Calculated properties

| Formula | Space group | Functional | Result | observed |
|---|---|---|---|---|
| LiCuZrS3 | P21/m | HSE06 | calculated smallest direct gap 1.64 eV | - |
| Cr5O8 | F-43m | r2SCAN | calculated smallest direct gap 0.79 eV | - |
| Na2Al2O(BO3)2 | P-3m1 | HSE06 | calculated smallest direct gap 5.28 eV; volumetric mass density 2.08 g/cm3; decomposition energy (negative if stable) 71 meV per atom | Na2Al2O(BO3)2 (trigonal, P-31c): density = 2.532 g/cm³ (powder, calculated from X-ray cell, X-ray Rietveld refinement) |
| RbCaCl2F | P4/mmm | HSE06 | calculated smallest direct gap 6.93 eV | - |
| Zr3Rh2IrBi3 | Cc | HSE06 | calculated smallest direct gap 1.50 eV | - |
| Th(CN2)2 | I4/mmm | HSE06 | calculated smallest direct gap 3.74 eV | - |
| K2PtCl4 | P4/mmm | HSE06 | calculated smallest direct gap 3.42 eV | - |
| MnSiO2(OH)2 | P42cm | PBE | calculated smallest direct gap 2.24 eV | - |